CaMg3Cu2 in P6/mmm; r2SCAN meta-GGA; electrons per atom (filled shells, Cu 3d) 9.9; band centre from the Fermi level (filled shells, Cu 3d) -3.03 eV
Tl3CeY2Te6 in C2/m, No. 12; r2SCAN+rVV10; distance to the next valence band of its spin 0.07 eV
Si, interstitial antimony (Sb(i)) diffusion, charge state +1; HSE06 hybrid DFT (remark: In r2SCAN a form with the displaced host atom further from the guest, or the host further rearranged, lies up to 0.3 eV below the lowest compact form); migration barrier (in all three dimensions) 0.92 eV
CaAu4Ge in Pmma, No. 51; r2SCAN meta-GGA; field gradient Vzz (Ca) -1.29 ×10²¹ V/m²; field gradient's asymmetry (Ca) 0.58; quadrupole coupling size (Ca) 1.27 MHz; highest NQR line (Ca) 0.262 MHz; field gradient Vzz (Ge) 9.74 ×10²¹ V/m²
Y3Ag3Al8 in Immm; r2SCAN meta-GGA; width of hyperbolic range 0.00 eV; mean interband ε2 from 800 to 2500 nm 42
GaVS2 in P-6m2, No. 187; r2SCAN meta-GGA; interband ε2 (0.5 eV) 52; interband ε2 (0.75 eV) 41; interband ε2 (1 eV) 34; interband ε2 (1.25 eV) 19; interband ε2 (1.5 eV) 13; interband ε2 (2 eV) 17
CuPdNi2Al2 in Amm2, No. 38; HISS; density of states within about 0.2 eV of the Fermi level 0.290 states/eV per atom
CsYHgSe3 in Cmcm; r2SCAN+rVV10; bulk over shear modulus 1.55; longitudinal sound speed 2.97 km/s; transverse sound speed 1.75 km/s; mean sound speed 1.94 km/s; Debye temperature 184 K; minimum lattice thermal conductivity 0.37 W/(m K)
Sc2RuAl3 in R-3m; r2SCAN meta-GGA; width of hyperbolic range 0.00 eV; mean interband ε2 from 800 to 2500 nm 37
AgBiP2Se6 in R-3, No. 148, chlorine at the selenium position, 18f site at (0.0, 0.37, 0.63); r2SCAN+rVV10 with HSE06 band edges (remark: further charges may be stable); transition level above valence band (+1/-1) 0.83 eV; transition level below conduction band (+1/-1) 1.22 eV
Ti4ZnInO2 in P-6m2, No. 187; r2SCAN meta-GGA; field gradient Vzz (Zn) -9.61 ×10²¹ V/m²; field gradient's asymmetry (Zn) 0.00; quadrupole coupling size (Zn) 28.3 MHz; highest NQR line (Zn) 8.50 MHz; field gradient Vzz (In) -19.9 ×10²¹ V/m²; field gradient's asymmetry (In) 0.00
Y8Ge3AsTe4 in R-3m, No. 166; r2SCAN+rVV10; interband ε2 (0.5 eV) 0.58; interband ε2 (0.75 eV) 0.59; interband ε2 (1 eV) 2.5; interband ε2 (1.25 eV) 7.1; interband ε2 (1.5 eV) 12; interband ε2 (2 eV) 11
Rb3OsH7 in P42/mnm, 189Os Mössbauer spectrum; r2SCAN meta-GGA; isomer shift against a source of ¹⁸⁹Ir (Os) 0.06 mm/s
TiIr3 deposited on ZnTe(001); r2SCAN with HSE06 band edges (remark: this method failed its lab check); electron barrier 1.39 eV; hole barrier 0.57 eV
W2Rh9Pt in P4/mmm, No. 123; r2SCAN meta-GGA; resistivity times mean free path along worst axis 14.4 ×10⁻¹⁶ Ω m²
Mg2Zn3SeS4 in I-4m2, No. 119; Boltzmann equation in r2SCAN; share of the lattice thermal conductivity that is tunnelling between modes at 300 K by the Boltzmann equation in r2SCAN 1.45 %; ratio of the best direction's lattice thermal conductivity to the worst's at 300 K by the Boltzmann equation in r2SCAN 1.80; lattice thermal conductivity in its worst direction at 300 K by the Boltzmann equation in r2SCAN 8.76 W/(m K); mean width of the phonons, as a share of their frequency, at 300 K by the Boltzmann equation in r2SCAN 1.32 %; mean lattice thermal conductivity at 300 K by the Boltzmann equation in r2SCAN 13.46 W/(m K); mean lattice thermal conductivity in r2SCAN at 300 K in grains of 20 nm 3.3 W/(m K)
Na3Ac2(BO3)3 in Amm2; r2SCAN meta-GGA; volume 13.5 Å³ per atom
amorphous Hf0.8Y0.2O1.38N0.35 on a GaN substrate; dielectric-dependent PBE0 (remark: a learned potential made the glass); calculated insulator gap 4.763 eV
Sr2Ru5Ga9 in I4/mmm; r2SCAN meta-GGA; interband ε2 (3 eV) 13; interband ε2 (5 eV) 10
Cs4SnSiSe6 in Cm, No. 8; r2SCAN+rVV10; electrons per atom (filled shells, Cs 5p) 6.0; band centre from the valence band top (filled shells, Cs 5p) -7.76 eV; electrons per atom (filled shells, Sn 5s) 1.2; band centre from the valence band top (filled shells, Sn 5s) -7.69 eV; electrons per atom (filled shells, Sn 5p) 2.1; electrons per atom (filled shells, Si 3p) 2.3
Sr2GdRuO6 in P21/c; r2SCAN meta-GGA; formation energy -2.70 eV per atom
ScTiO3 in R-3, No. 148; r2SCAN+U; volume 11.2 Å³ per atom
NaSc2BiO6 in R3, No. 146, pressurized to 16 GPa; optPBE-vdW; lowest optical phonon at the zone centre (negative if imaginary) 162.8 cm⁻¹
Zr2Pt2GaBi in I-42d, No. 122, at T = 600 K; r2SCAN meta-GGA; lattice thermal conductivity (a) 4.3 W/(m K); lattice thermal conductivity (b) 4.3 W/(m K); lattice thermal conductivity (c) 4.1 W/(m K)